{"compound": "Ca₂Au₁₇", "space_group": "R-3m, no. 166", "system": "(10-10) face", "method": "r2SCAN", "surface formation energy [J/m2]": 0.85}
{"compound": "Pt2Ag5H4", "space_group": "I4/mmm", "system": "(001) surface", "method": "r²SCAN+D4", "surface formation energy [J/m2]": 0.23}
{"compound": "La3RuON4", "space_group": "P4/mbm", "system": "(101) surface", "method": "r²SCAN+rVV10", "surface formation energy [J/m2]": 0.41}
{"compound": "La4YGa5", "space_group": "P4/mmm", "system": "(110) surface, 10.3 Å film", "method": "HSE06", "remark": "doubtful: it includes the strain energy of another functional's geometry", "surface formation energy [J/m2]": 0.92}